| Crystal | Space group | Functional | CBM effective mass [m₀] |
|---|---|---|---|
| SrFeO3 | C2221 | r2SCAN+U | 0.84 |
| Ba3Hf2O5S2 | I4/mmm | DFT (r2SCAN) | 0.76 |